Compound & Symmetry & System & observed & Method & Remark & Calculated band gap [eV] \\
\hline
RaFeOsO6 & P312 & - & - & HSE & - & 1.31 \\
NiAs-type CoSb(11-20) surface & - & 3.8 Å slab & - & HISS & - & 0.00 \\
ordered SrSn2Te2.5S0.5 & C2/m & - & - & r²SCAN+rVV10 & - & 0.66 \\
Cs3SbO4 & Pnma & - & - & HSE & - & 4.57 \\
Ca2Pb3O8 & R-3m & - & - & HSE & - & 2.31 \\
montroydite (HgO) & Pnma & +2% biaxial strain in (001), no Poisson relaxation & unstrained HgO (Pnma): band gap 2.2 eV & r²SCAN & - & 1.61 \\
Sr2YPuO6 & P2_1/c & - & - & HSE & - & 3.11 \\
Ca2NiCu & R3m & - & - & GGA-PBEsol & - & 0.00 \\
alpha-WCl6 & - & under an applied pressure of 8 GPa & - & revM11 & - & 6.90 \\
La3ZnIn2 & P-3m1 & (11-20) surface, 8.1 Å film & - & HSE & - & 0.00 \\
HgAl2Te4 & P-42m & - & - & WC & - & 0.76 \\
CsTbMgTe3 & Cmcm & start: r²SCAN & - & GW (G0W0 from r²SCAN) & 4f levels left out & 3.12 \\
BaInVF6 & P3m1 & spin spiral, turn angle 120° & - & HSE & - & 3.16 \\
Sr24Ca7RhO32 & Pm & - & - & r²SCAN & - & 0.66 \\
NbTe3Se8 & C2/m & - & - & HLE17 & - & 0.00 \\
ordered NbS0.75Se1.25 & P3m1 & -2.4% uniaxial strain parallel to [1-100] & - & HSE06+D3(BJ) & - & 0.00 \\